First-principles data

Calculations on HfZr$_3$N$_4$ in Imm2 with PET-OMat-S (machine-learned potential) yield a volume of the conventional unit cell of 192.7 Å³ and a number of formula units Z of 2. Calculations on PrNi$_4$B in P6/mmm with r2SCAN yield a cell volume V of 153.1 Å³, a number of formula units Z of 2 and a volume per atom of 12.76 Å³. Calculations on PdPbF$_6$ in R-3m with r2SCAN yield a unit cell volume (hexagonal axes) of 321.4 Å³ and a number of atoms in the cell of 24. Calculations on MgO$_2$ in I4$_1$/amd with RPBE yield a unit cell volume (12 atoms) of 160.3 Å³. Calculations on beta-SiC with AM05 yield a unit cell volume of 82.65 Å³ and a number of atoms in the cell of 8. With r2SCAN, we obtain for BaMn$_2$NP in Cmcm (remark: not the ground state; doubtful: it relaxed to a cell whose proportions differ from the given one's by over 8%) a cell volume (Z = 4) of 380.9 Å³. With r²SCAN+rVV10, we obtain for Mg$_2$AuInTe$_4$ in I-42m a conventional cell volume (16 atoms) of 529.0 Å³. Calculations on Li3N in P6/mmm with HSE06 yield a cell volume V of 42.96 Å³ and a number of formula units Z of 1. With SCAN+rVV10, we obtain for CdHgS2 in R3m a cell volume (hexagonal axes) of 605.6 Å³ and a number of formula units Z of 6. With LDA, we obtain for ScAgSeTe in R-3m a volume of the conventional unit cell (hexagonal axes) of 559.7 Å³ and a number of formula units Z of 6. Calculations on Rb7Ce4GdS12 in P2/m with r²SCAN+rVV10 yield a unit cell volume of 704.9 Å³ and a number of formula units Z of 1. Calculations on SrRh$_3$Sb$_2$ in P6/mmm with r2SCAN yield a unit cell volume of 122.1 Å³ and a number of formula units Z of 1. Calculations on SnIn in P4/mmm with MACE-MPA-0 (machine-learned potential) yield a volume of the unit cell of 54.75 Å³, a number of formula units Z of 1 and a volume per atom of 27.37 Å³. Calculations on TiRh$_2$Al in P4/mmm with LDA yield a unit cell volume of 54.32 Å³ and a number of formula units Z of 1. With PBEsol, we obtain for Y$_2$BiTe in Fd-3m a conventional cell volume (64 atoms) of 1865 Å³. Calculations on PbNdZnTaO6 in F-43m with PBE yield a volume of the unit cell (40 atoms) of 524.9 Å³ and a volume per atom of 13.12 Å³. Calculations on MgZn$_4$Se$_5$ in R-3m with LDA yield a volume of the conventional unit cell (hexagonal axes) of 555.0 Å³, a number of formula units Z of 3 and a volume per atom of 18.50 Å³. With PBEsol, we obtain for In5AlP4Sb2 in Cm a cell volume V (24 atoms) of 657.8 Å³ and a volume per atom of 27.41 Å³. With PET-OMat-S (machine-learned potential), we obtain for Cd3Sb2 in Pn-3m a unit cell volume of 322.8 Å³ and a number of formula units Z of 2. Calculations on Ag$_7$Hg$_2$ in P-3m1 with r2SCAN yield a unit cell volume of 167.7 Å³ and a number of formula units Z of 1. With MACE-MPA-0 (machine-learned potential), we obtain for lonsdaleite Si a unit cell volume (4 atoms) of 82.25 Å³ and a volume per atom of 20.56 Å³. Calculations on TaNO in C2/m with r2SCAN yield a unit cell volume of 324.4 Å³ and a number of formula units Z of 8. Calculations on RuCo$_3$Al$_4$ in P4/mmm with PBEsol yield a volume of the unit cell (8 atoms) of 94.26 Å³. Calculations on AgAl$_3$ in Pmmn with EAM (force field) yield a cell volume V of 133.3 Å³ and a number of atoms in the cell of 8. Calculations on Be2SiS4 in Pmn21 with r2SCAN yield a volume of the conventional unit cell (14 atoms) of 242.1 Å³ and a volume per atom of 17.29 Å³. With r2SCAN, we obtain for cubic Li$_2$S a unit-cell volume of 184.3 Å³ and a number of atoms in the cell of 12. Calculations on TaNb3C4 in Pm-3m with LDA yield a unit cell volume of 86.82 Å³ and a number of atoms in the cell of 8. Calculations on Sr2PtSn6 in P-3m1 with PET-OMAD-S (machine-learned potential) yield a unit cell volume of 235.5 Å³, a number of formula units Z of 1 and a volume per atom of 26.17 Å³. Calculations on BiIn2GaO6 in R3 with LDA yield a volume of the unit cell (hexagonal axes) of 367.2 Å³ and a number of formula units Z of 3. Calculations on InGa3Te2S2 in P3m1 with rVV10 yield a volume of the unit cell of 224.6 Å³ and a number of atoms in the cell of 8. With r²SCAN+rVV10, we obtain for YIrSn in P-62m a unit cell volume of 187.6 Å³, a number of formula units Z of 3 and a volume per atom of 20.84 Å³. With AM05, we obtain for Rb$_3$CoH$_6$ in Fm-3m a cell volume V (40 atoms) of 619.8 Å³ and a volume per atom of 15.49 Å³.